* orthorhombic BaSi2 (Pnma), holes: HSE06 with spin–orbit coupling Seebeck coefficient (1e+18 cm⁻³ doping, 300 K) 476 uV/K, Seebeck coefficient (1e+19 cm⁻³ doping, 300 K) 281 uV/K, Seebeck coefficient (1e+20 cm⁻³ doping, 300 K) 117 uV/K, Seebeck coefficient (1e+21 cm⁻³ doping, 300 K) 48 uV/K
* BaAu2GaSn (No. 119): r2SCAN Im ε_inter at ħω = 3 eV 7.2, Im ε_inter at ħω = 5 eV 5.7
* K3NiO2 (P41212): r²SCAN shifted to the HSE06 gap direct absorption edge (α = 1 μm⁻¹) 3.93 eV, calculated optical absorption onset relative to Eg 1.23 eV, direct absorption edge (α = 10 μm⁻¹) 4.29 eV, absorption coefficient at 589 nm from direct transitions 0.00 per μm, theoretical maximum power conversion efficiency of a 0.5 μm thick solar cell from direct absorption 0.4 %
* VCu2 (P6/mmm), (10-10) surface, 14.3 Å film: r²SCAN+rVV10 density of states within about 0.2 eV of the Fermi energy 0.766 states/eV per atom
* NaLi2AcBi2 (No. 164): HSE06 calculated energy band gap 0.68 eV
* Cd4S3Te (Cmmm): PET-MAD-S 1.6 (machine-learned potential) (remark: without LO-TO splitting) highest-frequency Γ mode without LO–TO splitting 239 cm^-1
* HfO2, Ti migration by the interstitial mechanism, polar orthorhombic, charge +2, unpaired electrons: 2: HSE06 (remark: r2SCAN's barrier changed by +0.40 eV from the smaller supercell to the larger, so it may not be converged in the cell's size; If the spin changes on the way, to 0 unpaired electrons, the barrier in r2SCAN could be as low as 2.57 eV; In earlier runs, with structures that HSE06 relaxed itself, its barrier was 2.74 eV, so r2SCAN's may not suit this or the later methods; this method missed its lab check) [0 0 1] migration barrier 2.94 eV
* monoclinic Pd7Se2(100)/trigonal La2O2S(0001) interface: r²SCAN+rVV10 (remark: this method failed a lab check: work of separation) work of separation W_sep 1.27 J m⁻²
* ZrIn5 (P4/mmm): r2SCAN atomic volume 25.0 Å³/atom
* Sc5Zr4Ag (P4/mmm): r2SCAN DOS(EF) 1.06 per eV per atom
* WAlS4 (No. 65), shear strain of +3.6% between the [100] and [001] directions: r2SCAN lowest optical-branch frequency at the BZ center (negative for an imaginary mode) -157.2 cm^-1
* SrPdF6 (No. 225), (001) in-plane biaxial strain of +3%: r2SCAN lowest optical-branch frequency at the BZ center (negative for an imaginary mode) 24.30 cm^-1, average electronic part of the relative permittivity 2.115, mean long-wavelength refractive index 1.454, optical anisotropy Δn (ne − no) 0.004
* cubic hafnium(IV) nitride: B3LYP calculated energy band gap 2.46 eV; vs experiment: band gap = 1.8 eV (cubic (c-Hf3N4))
* NaBaFe2F9 (No. 14): r²SCAN+U shifted to the HSE06 gap direct absorption edge (α = 1 μm⁻¹) 5.29 eV, calculated optical absorption onset relative to Eg 0.01 eV, direct absorption edge (α = 10 μm⁻¹) 5.47 eV, absorption coefficient at 589 nm from direct transitions 0.00 per μm, theoretical maximum power conversion efficiency of a 0.5 μm thick solar cell from direct absorption 0.0 %
* R-3 CrI3(0001) on P63mc CdS(10-10): r²SCAN+rVV10 with HSE06 band edges ΔEv (CrI3 relative to CdS) 0.20 eV, ΔEc (CrI3 relative to CdS) -0.51 eV
* Fm-3m KBr(110) on F-43m ThNiSn(110), fit 2: r²SCAN+rVV10 work of separation W_sep 0.999 J m⁻², shortest interatomic distance across the interface 3.10 Å, interface dipole Δ -1.45 eV
* Cr3Ga4 (No. 12): r2SCAN modulus of elasticity in shear 57.9 GPa, modulus of elasticity in tension 138 GPa, Poisson ratio (ν) 0.19, ρ 6.66 g cm⁻³, bulk modulus under hydrostatic loading 74.7 GPa, universal elastic anisotropy index 0.16; vs experiment: density = 7.01 g/cm³ (Fe3Ga4 type, monoclinic, direct density measurement)
* ordered Sn0.75Ge0.25S (No. 6): r²SCAN+rVV10 me* at 11° from c 0.60 m0, electron mass transverse to that direction 0.27 m0
* cobaltous perchlorate (No. 148): r²SCAN+rVV10 B/G 1.15, speed of longitudinal sound waves 4.15 km s⁻¹, shear wave velocity 2.63 km s⁻¹, average sound velocity 2.89 km s⁻¹, Debye temperature (ΘD) 371 K, κph,min 0.97 W/(m K)
* Sc6NiPt5 (Cmmm): r2SCAN R at λ = 450 nm 22 %, R at λ = 550 nm 49 %, R at λ = 633 nm 59 %, R at λ = 650 nm 60 %
* Cr3GaN (No. 11): r2SCAN formation energy -0.34 eV/atom
* KLiLaTe4 (No. 129): r²SCAN+rVV10 unscreened Drude plasma energy 4.62 eV, minimum unscreened plasma energy over polarizations 0.06 eV, position of the lowest plasmon resonance 2.23 eV, width Δ(ħω) of the transparency band above the plasmon 0.00 eV, opaque-surface solar absorptance α_sol 50 %
* AgCdPO4 (No. 82): r2SCAN atomic volume 15.8 Å³/atom
* ZnHSe (No. 12): r²SCAN+rVV10 electric field gradient Vzz at Zn 2.66 ×10²¹ V/m², zinc electric field gradient (EFG) asymmetry parameter 0.01, unsigned quadrupole coupling constant (QCC) of Zn 7.85 MHz, frequency of the uppermost Zn NQR line 2.35 MHz, electric field gradient Vzz at H 3.23 ×10²¹ V/m², hydrogen electric field gradient (EFG) asymmetry parameter 0.01